With r2SCAN (on a learned potential's structures, which DFT didn't relax again where its forces were small, with any size correction from that potential's own relaxations), we obtain for ZrMoN₂ [Pnma, orthorhombic] a migration energy Em of Cu_i along the easiest route of 0.421 eV.